We ran r2SCAN with dielectric-dependent hybrid r2SCAN band edges on the SiO2/Si(111) heterojunction, graded model (remark: the glass was annealed by switching bonds; doubtful; this method missed its lab check) and found that its photoemission threshold is 4.30 eV.